Calculated properties

At the r2SCAN level, TiW3Fe8 (space group P3m1) shows a states at Fermi level with spin-orbit coupling of 0.87 per eV per atom and a cohesive energy with spin-orbit coupling of 5.28 eV/atom.
At the r2SCAN level, Cu2PtBa (space group R3m) shows a states at Fermi level with spin-orbit coupling of 0.46 per eV per atom.